Computed values

| Crystal | Space group | Theory | Remark | Result |
|---|---|---|---|---|
| Cu2IBr | P3m1 | r2SCAN | - | volume of the conventional unit cell 101.1 Å³; number of formula units Z 1 |
| Bi | P4/nmm | r2SCAN | doubtful | volume of the conventional unit cell 69.00 Å³; number of atoms in the cell 2 |
| Sc2CuN | R-3m | r2SCAN | - | volume of the conventional unit cell (hexagonal axes) 177.7 Å³; number of atoms in the cell 12; volume per atom 14.81 Å³ |
| CsCd2NpBr8 | P-3 | r2SCAN+rVV10 | - | volume of the conventional unit cell 421.0 Å³; number of atoms in the cell 12 |
| Cd3Al2Se6 (cadmium aluminum selenide) | R3 | r2SCAN | - | volume of the conventional unit cell (hexagonal axes, 33 atoms) 915.4 Å³ |
| ordered In0.75Al0.25Bi | P-42m | r2SCAN+rVV10 | - | volume of the conventional unit cell 241.2 Å³; number of atoms in the cell 8 |
| La2CdSi (lanthanum cadmium silicide) | Fm-3m | MS0 | - | volume of the conventional unit cell (16 atoms) 435.8 Å³ |
| In3Se2SF3 | R32 | PET-MAD-S 1.6+D3(BJ) (machine-learned potential) | - | volume of the conventional unit cell (hexagonal axes) 487.4 Å³; number of formula units Z 3 |
| MnMo2O4 (manganese molybdenum oxide) | Cmcm | r2SCAN+U | - | volume of the conventional unit cell (Z = 4) 318.4 Å³; volume per atom 11.37 Å³ |
| MnB4 (manganese boride) | Pnnm | PBEsol | - | volume of the conventional unit cell 71.05 Å³; number of atoms in the cell 10 |
| CuAgCdSiSe2Te2 | Aem2 | PET-OMat-S+D3(BJ) (machine-learned potential) | - | volume of the conventional unit cell (32 atoms) 840.2 Å³; volume per atom 26.26 Å³ |
| La4Au2O9 (lanthanum gold oxide) | Pbcn | r2SCAN | - | volume of the conventional unit cell (Z = 4) 931.8 Å³ |
| hcp Nb | - | SevenNet-l3i5 (machine-learned potential) | - | volume of the conventional unit cell (2 atoms) 37.95 Å³ |
| V-Zn compound V5Zn | Cmmm | r2SCAN | - | volume of the conventional unit cell (12 atoms) 159.7 Å³ |
| L12 MnNi3 | Pm-3m | PET-OMat-S (machine-learned potential) | - | volume of the conventional unit cell 44.99 Å³; number of formula units Z 1; volume per atom 11.25 Å³ |
| zinc-blende GaBi | - | r2SCAN+rVV10 | - | volume of the conventional unit cell 252.2 Å³; number of atoms in the cell 8; volume per atom 31.52 Å³ |
| WMo3Se8 | P-6m2 | vdW-DF2 | - | volume of the conventional unit cell (12 atoms) 281.2 Å³ |
| Ga2SnSiS6 | P1 | r2SCAN+rVV10 | - | volume of the conventional unit cell 229.9 Å³; number of formula units Z 1 |
| BaMg3Ge8O20 | Pm | MACE-MPA-0 (machine-learned potential) | - | volume of the conventional unit cell (Z = 1) 356.0 Å³ |
| fcc Cu | - | r2SCAN | - | volume of the conventional unit cell (4 atoms) 45.69 Å³ |
| Li3Ag4Cd6In7S20 | I-4 | r2SCAN | - | volume of the conventional unit cell (Z = 2) 1950 Å³; volume per atom 24.37 Å³ |
| Ba3Nb2Mo2O12 | C2/c | r2SCAN | - | volume of the conventional unit cell (76 atoms) 1045 Å³ |
| Hf4NbVC6 (hafnium niobium vanadium carbide) | C2/m | HISS | - | volume of the conventional unit cell 275.7 Å³; number of atoms in the cell 24 |
| C16H16 | P21/c | r2SCAN+rVV10 | - | volume of the conventional unit cell (64 atoms) 524.8 Å³ |